Simulation summary

At the r2SCAN+D4 level, (S2F3)(As2F11) (space group P1) shows a magnetic moment per atom of 0.0 μB/atom.